First-principles data

crystal, method, remark, ρ [g/cm^3], Young modulus [GPa], cation coordination number (mean), average bond distance [angstrom], energy of formation from the elements [eV atom⁻¹]
amorphous silicon boron oxynitride (Si₀.₇₉B₀.₂₁O₀.₇₄N₀.₇₇), r²SCAN+rVV10, a learned potential made the glass, 2.606, 143.187, 3.766, 1.648, -1.825